{"compound": "CsSrYCl6", "space_group": "P312", "method": "r2SCAN+rVV10", "electron effective mass [m₀]": 5.40}
{"compound": "V2MgO6", "space_group": "C2/m", "method": "r2SCAN", "m_e* along b [m₀]": 1.7, "electron effective mass along an axis tilted 18 degrees from [101] [m₀]": 4.3, "electron effective mass along [10−1] [m₀]": 9.7}
{"compound": "hexagonal yttrium disilicide (10-10)/orthorhombic BaB2Se6 (001) stack", "method": "r2SCAN+rVV10", "shortest nearest-neighbour distance across the interface [Å]": 2.90, "interface dipole [eV]": 0.19}
{"compound": "Li4GeTcO6", "space_group": "C2", "method": "r2SCAN", "energy above hull (E_hull) [meV/atom]": 21, "cohesive energy per atom [eV/atom]": 4.85, "volumetric mass density [g/cm3]": 4.59}
{"compound": "Sn3PdCa3", "space_group": "C2/m", "method": "r2SCAN", "EFG tensor eigenvalue V_zz for Pd [×10²¹ V/m²]": 6.54, "Pd quadrupolar asymmetry parameter η_Q": 0.23, "absolute value of the nuclear quadrupole coupling constant of palladium [MHz]": 104, "frequency of the uppermost Pd NQR line [MHz]": 31.0}
{"compound": "Sr4Se3S", "space_group": "P4/mmm", "system": "Se_{i} center", "method": "r2SCAN+rVV10 with HSE06 band edges", "(+1/+2) level relative to the valence band maximum [eV]": 0.03, "(+1/+2) level's depth below the conduction band minimum [eV]": 3.07, "(0/+1) level relative to the valence band maximum [eV]": 0.26, "(0/+1) level's depth below the conduction band minimum [eV]": 2.85}
{"compound": "ZnMoNb14", "space_group": "P4/mmm", "method": "r2SCAN", "free-carrier plasma frequency [eV]": 5.12, "root mean square (RMS) electron velocity on the Fermi surface [×10⁵ m/s]": 4.10, "resistivity–mean free path product (ρλ) [×10⁻¹⁶ Ω m²]": 8.43, "smallest principal plasma frequency [eV]": 5.03, "plasma frequency along the direction where it is highest [eV]": 5.17, "ρ_0λ along the best axis [×10⁻¹⁶ Ω m²]": 8.39}
{"compound": "Ce5Ge3C", "space_group": "Pm", "method": "r2SCAN", "site-projected magnetic moment of C [Bohr magnetons]": -0.08}
{"compound": "Ta2NiTe2O10", "space_group": "P-1", "method": "r2SCAN+U", "energy above hull (E_hull) [meV/atom]": 24, "volumetric mass density [g/cm3]": 7.35, "ΔE_f with SOC [eV/atom]": -2.115}
{"compound": "YBaIO6", "space_group": "P312", "method": "r2SCAN", "d_NN(I–O) [Å]": 1.89, "d_NN(Y–O) [Å]": 2.26, "d_NN(Ba–O) [Å]": 2.72}
{"compound": "BiPbSr4Ba2ON", "space_group": "Pmmm", "method": "r2SCAN+rVV10", "E_form [eV/atom]": -1.36}
{"compound": "IrGe4", "space_group": "P3121", "system": "-4.5% biaxial strain in the (0001) plane", "method": "HSE06", "volume [Å³ per atom]": 16.3}
{"compound": "Zn8Mg3Ca", "space_group": "R3m", "method": "r2SCAN", "unscreened Drude plasma energy [eV]": 5.49, "lowest principal unscreened plasma frequency [eV]": 5.40, "energy of the lowest-lying plasmon [eV]": 11.80, "plasmonic quality factor −ε_1/ε_2 at 633 nm": 0.74, "α_s (opaque sample) [%]": 22, "T_vis of a 10 nm film [%]": 14}
{"compound": "CsRb(O2)2", "space_group": "C2/m", "method": "r2SCAN", "net magnetic moment μ [μB per atom]": 0.33}
{"compound": "Ti2PtBa4O10", "space_group": "Cmce", "system": "at 300 K", "method": "r2SCAN", "median phonon mean free path for heat conduction [nm]": 13, "median group speed of heat-conducting phonon modes [km/s]": 2.3, "median phonon lifetime (heat-carrying modes) [ps]": 5.4}
{"compound": "Na2CoAuH6", "space_group": "P-3m1", "method": "r2SCAN shifted to the HSE06 gap", "calculated absorption onset relative to the band gap [eV]": 0.72, "photon energy hν at the 10 per micron onset of direct absorption [eV]": 3.17, "direct contribution to the absorption coefficient at 589 nm [per μm]": 0.00, "ideal solar cell efficiency η (thickness L = 0.5 μm, direct absorption) [%]": 8.9}